{"compound": "Cu2TaNbO6", "space_group": "R-3", "method": "GGA-PBEsol", "volume of the unit cell (hexagonal axes) [Å³]": 328.0, "number of atoms in the cell": 30}